Simulation summary

[r2SCAN meta-GGA] Pd5AgAu6 [Cmmm]: shear modulus = 39.8 GPa, elastic modulus = 110 GPa, Poisson's coefficient ν = 0.39, mass per unit volume = 15.4 g/cc, incompressibility K = 162 GPa, universal elastic anisotropy (AU) = 1.3